Simulation summary

## TaSe₂ (tantalum diselenide) in Pm
r2SCAN+rVV10 results
effective mass of electrons in the layer plane: 1.1 mₑ
density of states effective mass for electrons: 3.4 mₑ
electron effective density of states (Nc) at 300 K: 1.6e+20 per cm³
splitting between the lowest CB and the next like-spin CB: 0.13 eV
hole effective mass m_p*: 1.3 mₑ
intralayer hole effective mass: 0.96 mₑ

## Na2Zn3(SeO3)4·2H2O in C2/c
r2SCAN+rVV10 results
effective mass of electrons in the layer plane: 5.3 mₑ
density of states effective mass for electrons: 4.5 mₑ
electron effective density of states (Nc) at 300 K: 2.4e+20 per cm³
E_CB2 − E_CB1: 0.00 eV
hole effective mass m_p*: 5.5 mₑ
intralayer hole effective mass: 7.4 mₑ

## PtSeS in P2₁/m
r2SCAN+rVV10 results
effective mass of electrons in the layer plane: 0.29 mₑ
density of states effective mass for electrons: 0.84 mₑ
electron effective density of states (Nc) at 300 K: 1.9e+19 per cm³
E_CB2 − E_CB1: 0.49 eV
hole effective mass m_p*: 0.82 mₑ
intralayer hole effective mass: 1.4 mₑ

## Tl₂AgCuS₂ in Ibam
r2SCAN+rVV10 results
effective mass of electrons in the layer plane: 0.18 mₑ
density of states effective mass for electrons: 0.61 mₑ
electron effective density of states (Nc) at 300 K: 1.2e+19 per cm³
E_CB2 − E_CB1: 0.68 eV
hole effective mass m_p*: 0.77 mₑ
intralayer hole effective mass: 0.55 mₑ